* GaBrI2 (P-1): rVV10 unit cell volume 302.2 Å³, number of formula units Z 2
* GaIn2AsP2 (#44): PET-MAD-S 1.6 (machine-learned potential) unit cell volume (12 atoms) 296.3 Å³
* GaNaGeO4 (#82): SCAN+rVV10 unit cell volume 194.4 Å³, number of atoms in the cell 14
* Ba2Mg6SiGe2 (Amm2): PBEsol unit cell volume 560.8 Å³, number of formula units Z 2
* RhMn4La2B4 (#69): MACE-MPA-0 (machine-learned potential) unit cell volume (Z = 4) 588.0 Å³
* AcHO (#129): r2SCAN unit cell volume 109.0 Å³, number of formula units Z 2, volume per atom 18.17 Å³
* Fe3GaO6 (Pna21): r2SCAN+U unit cell volume 422.8 Å³, number of atoms in the cell 40
* AlGaS3 (#9): HSE06+D3 unit cell volume 414.2 Å³, number of atoms in the cell 20
* Ca3BN3 (P4/mmm): HSE06 unit cell volume 102.6 Å³, number of atoms in the cell 7
* Ni2RhTa (#123): r2SCAN unit cell volume 51.64 Å³, number of atoms in the cell 4
* Ge3Si7 (#119): PET-OMat-S (machine-learned potential) unit cell volume (20 atoms) 426.3 Å³
* Mg4SeSTe2 (#82): PBEsol+D3 unit cell volume (16 atoms) 453.4 Å³, volume per atom 28.34 Å³
* Ti2YS4I (#123): SevenNet-l3i5 (machine-learned potential) unit cell volume 212.6 Å³, number of atoms in the cell 8, volume per atom 26.58 Å³
* Al2WO6 (P-31m): r2SCAN+U unit cell volume (Z = 1) 83.70 Å³
* Rb2PbGeBr6 (Pc): r2SCAN unit cell volume 727.4 Å³, number of formula units Z 2, volume per atom 36.37 Å³
* Hf2YKTe6 (#38): WC unit cell volume (20 atoms) 703.8 Å³
* Mn4Fe3Al (Immm): r2SCAN unit cell volume (16 atoms) 207.7 Å³
* RhPd3 (Cmmm): PET-OMat-S (machine-learned potential) unit cell volume 119.6 Å³, number of atoms in the cell 8
* Ga27As26N (P1): r2SCAN unit cell volume 1199 Å³, number of formula units Z 1
* SnPb2CaTe2S2 (#10): r2SCAN unit cell volume (Z = 1) 239.4 Å³
* BeLiNaGeSe4 (#82): AM05 unit cell volume (Z = 2) 370.9 Å³
* ZnNiBaF6 (#149): HSE06 unit cell volume 139.5 Å³, number of atoms in the cell 9
* AlZrCN (R3m): MACE-MPA-0 (machine-learned potential) unit cell volume (hexagonal axes, Z = 3) 133.5 Å³
* AlMg3CuTe5 (#156): r2SCAN+rVV10 unit cell volume 265.7 Å³, number of atoms in the cell 10
* AuAgBa2Sb2 (#7): r2SCAN unit cell volume 380.3 Å³, number of atoms in the cell 12
* Ag4CuMg3 (#21): EAM (force field) (remark: doubtful: it relaxed to a cell whose proportions differ from the given one's by over 8%) unit cell volume 291.3 Å³, number of atoms in the cell 16
* SnCo2 (#63): r2SCAN unit cell volume 172.6 Å³, number of atoms in the cell 12, volume per atom 14.38 Å³
* PtCo3 (#221): r2SCAN unit cell volume (4 atoms) 48.84 Å³, volume per atom 12.21 Å³
* Al2RhLi (#225): PBE unit cell volume (Z = 4) 221.9 Å³
* Ga2Cu12AuAg (#44): PET-MAD-S 1.6 (machine-learned potential) unit cell volume 404.5 Å³, number of formula units Z 2
* CuMnThGe2 (#131): r2SCAN unit cell volume (Z = 2) 181.9 Å³
* ZnHg3Se4 (#121): MS-B86bl unit cell volume 449.4 Å³, number of atoms in the cell 16, volume per atom 28.08 Å³